{"compound": "TiRh6Al", "space_group": "P4/mmm", "method": "DFT-r2SCAN", "formation energy from the elements [eV per atom]": -0.59}
{"compound": "La2Pt4AlSi3", "space_group": "P-4m2", "method": "DFT-r2SCAN", "elastic modulus c11 [GPa]": 224, "elastic modulus c12 [GPa]": 88.3, "elastic modulus c13 [GPa]": 122, "elastic modulus c33 [GPa]": 217, "elastic modulus c44 [GPa]": 72.9, "elastic modulus c66 [GPa]": 20.5}
{"compound": "K3RbGe2As4", "space_group": "Cm", "system": "-1% uniaxial strain along [100]", "method": "MACE-MPA-0+D3(BJ) (machine-learned potential)", "strain energy Es [meV per atom]": 0.316, "uniaxial stress (tension positive) [GPa]": -0.331}
{"compound": "hexagonal LaBr3", "space_group": "P6_3/m", "system": "CB electrons", "method": "HSE06 + SOC", "S at carrier concentration 1e+18 cm⁻³ and T = 300 K [μV K⁻¹]": -508, "S at carrier concentration 1e+19 cm⁻³ and T = 300 K [μV K⁻¹]": -313, "S at carrier concentration 1e+20 cm⁻³ and T = 300 K [μV K⁻¹]": -139}
{"compound": "grossite (CaAl4O7)", "system": "CB electrons", "method": "HSE06 + SOC", "S at carrier concentration 1e+18 cm⁻³ and T = 300 K [μV K⁻¹]": -385, "S at carrier concentration 1e+19 cm⁻³ and T = 300 K [μV K⁻¹]": -196, "S at carrier concentration 1e+20 cm⁻³ and T = 300 K [μV K⁻¹]": -60}
{"compound": "LaY(BF4)6", "space_group": "R-3", "system": "temperature: 300", "method": "Boltzmann equation in r2SCAN", "r2SCAN BTE mode-averaged phonon linewidth normalized by frequency at room temperature [%]": 33.26}
{"compound": "Zr3Rh", "space_group": "P4/mmm", "method": "DFT-r2SCAN", "formation energy from the elements [eV per atom]": -0.42}
{"compound": "HfSnS4", "space_group": "P3m1", "method": "vdW-DF2", "computed maximum gap around the Fermi energy [eV]": 0.921, "computed energy of the lowest unoccupied state relative to the highest occupied state [eV]": 0.921}
{"compound": "Y2Au2Pb", "space_group": "P4_2/mnm", "method": "DFT-r2SCAN", "free-carrier plasma energy without interband screening [eV]": 3.09, "smallest principal Drude plasma energy ħω_p [eV]": 2.70, "position of the lowest plasmon resonance [eV]": 12.72, "plasmonic FOM (−Re ε/Im ε) at 633 nm": 0.27, "total solar absorptance of an opaque surface [%]": 35, "luminous transmittance of a 10 nm thick film [%]": 21}
{"compound": "MgTiNiCu", "space_group": "F-43m", "method": "DFT-r2SCAN", "N_3d(EF) of Ti in states/(eV·Ti atom)": 1.72, "N_3d(EF) of Ni in states/(eV·Ni atom)": 0.59, "N_3d(EF) of Cu in states/(eV·Cu atom)": 0.20}
{"compound": "Ba2SnS4", "space_group": "Pna21", "method": "r2SCAN+rVV10", "modulus of rigidity [GPa]": 15.3, "Young's modulus [GPa]": 40.3, "Poisson ratio (ν)": 0.31, "crystal density [g/cm3]": 4.17, "bulk modulus B [GPa]": 35.7, "universal elastic anisotropy index": 0.32, "observed": "density = 4.18 g/cm³ (orthorhombic, X-ray diffraction)"}
{"compound": "Zr3Cu4Si4(001) surface", "space_group": "Immm", "system": "a half layer of Zr termination above ZrSi2", "method": "DFT-r2SCAN", "WF [eV]": 3.26}
{"compound": "MgMnCr4Se8", "space_group": "F-43m", "method": "r2SCAN and HSE06", "largest ωLO among the polar modes [1/cm]": 312}
{"compound": "IrRhGe4", "space_group": "P4/mmm", "method": "PBEsol+DMFT", "largest persistent d-electron local moment in the paramagnet [Bohr magnetons]": 0.000, "largest instantaneous d-shell magnetic moment [Bohr magnetons]": 1.147, "quasiparticle mass enhancement factor m*/mb": 1.012}
{"compound": "CaPd2In2", "space_group": "P2_1/m", "method": "DFT-r2SCAN", "elastic modulus c44 [GPa]": 31.6, "elastic modulus c55 [GPa]": 18.0, "elastic modulus c66 [GPa]": 23.1, "elastic modulus c15 [GPa]": 1.5, "elastic modulus c25 [GPa]": -5.9, "elastic modulus c35 [GPa]": -6.7}
{"compound": "Na4Hf2Ge3O12", "space_group": "R-3c", "method": "DFT-r2SCAN", "modulus of rigidity [GPa]": 54.5, "Young's modulus [GPa]": 138, "Poisson ratio (ν)": 0.27, "crystal density [g/cm3]": 4.96, "bulk modulus B [GPa]": 94.0, "universal elastic anisotropy index": 0.30}